DFT results

C1 Si7 [P4̄3m] | HSE06 | calculated direct band gap 0.56 eV | crystallographic density Dx 2.52 g/cm³ | formation energy with respect to competing phases 265 meV/atom